DFT results

We ran r2SCAN on SrTaAsO6 [P312] and found that its mean electron mass is 0.67 electron masses.
When CsVHP3O10 [C2/c] is calculated with r2SCAN+U, the energy of formation is -2.43 eV per atom.